Calculated properties

- GaAlN2 (R-3m): PBE unit-cell volume (hexagonal axes, 12 atoms) 110.4 Å³
- Rb3TbY2Te6 (C2/m): r²SCAN+rVV10 unit-cell volume 883.7 Å³, number of atoms in the cell 24
- In4CN2O (I-42m): SCAN unit-cell volume (16 atoms) 255.6 Å³
- ScGeF7 (Imma): r²SCAN+rVV10 unit-cell volume 500.8 Å³, number of formula units Z 4, volume per atom 13.91 Å³
- NaRhIrP (Cmcm): PBEsol unit-cell volume (16 atoms) 265.6 Å³
- Pd7Pb (P4/mmm): PBE unit-cell volume (Z = 1) 130.3 Å³, volume per atom 16.29 Å³
- SrCaZr2O6 (R-3): r2SCAN unit-cell volume (hexagonal axes, 60 atoms) 858.0 Å³, volume per atom 14.30 Å³
- MgInGaSnN4 (Pm): PBEsol unit-cell volume (8 atoms) 108.9 Å³
- Ba2ThTe4 (Pbam): r²SCAN+rVV10 unit-cell volume 575.7 Å³, number of formula units Z 2
- CaGe (Cmcm): PBEsol unit-cell volume (8 atoms) 192.1 Å³
- Al3InO4 (Amm2): PBEsol+D3(BJ)-ATM unit-cell volume (16 atoms) 221.1 Å³
- beta-beryllium nitride: r²SCAN+rVV10 unit-cell volume 67.60 Å³, number of formula units Z 2, volume per atom 6.760 Å³
- rhombohedral LaOF (R-3m): PBEsol unit-cell volume (hexagonal axes) 279.3 Å³, number of formula units Z 6, volume per atom 15.52 Å³
- CuPt-ordered InGaAs2 (R3m): PBEsol unit-cell volume (hexagonal axes) 305.0 Å³, number of formula units Z 3
- AuGa3 (Pm-3n): r²SCAN+SOC unit-cell volume (8 atoms) 140.3 Å³
- PbHg2ZnTe4 (I-4): PBEsol unit-cell volume 568.0 Å³, number of formula units Z 2
- CaAlSn (P63/mmc): r2SCAN unit-cell volume 311.4 Å³, number of atoms in the cell 12
- Hf3TaC2N2 (R-3m): r2SCAN unit-cell volume (hexagonal axes) 280.6 Å³, number of formula units Z 3
- BaPdGeSi2 (I4mm): optB88-vdW unit-cell volume (Z = 2) 215.2 Å³
- InGa2AlAs4 (P-4m2): SCAN unit-cell volume 192.7 Å³, number of atoms in the cell 8, volume per atom 24.08 Å³
- NiCuZn2 (Pmmn): r2SCAN unit-cell volume 95.92 Å³, number of atoms in the cell 8
- WCuIrRh (I-4m2): HSE06 unit-cell volume (8 atoms) 109.6 Å³
- Hf3Pt4Sb4 (I-42m): r2SCAN unit-cell volume 504.5 Å³, number of formula units Z 2
- NaInSTe (Cc): r²SCAN+SOC unit-cell volume (Z = 4) 509.5 Å³